DFT results

With r²SCAN+rVV10 with HSE06 band edges, we obtain for the N(Te) defect in rhombohedral BiSiTe3 in R-3 (under the most favorable growth conditions for the defect) a formation energy with Fermi level in mid gap of 3.13 eV.